{"compound": "Mn₅Ni₈Sn₃", "space_group": "R-3m", "method": "r²SCAN", "volume [Å³/atom]": 13}